Calculated properties

Task: estimate the r²SCAN result for MoSb2O6 (P-1).
Answer: hole mass 11° off [11−1] 0.69 m₀, hole mass 12° off [1−10] 5.3 m₀ and hole mass 10° off [011] 7.3 m₀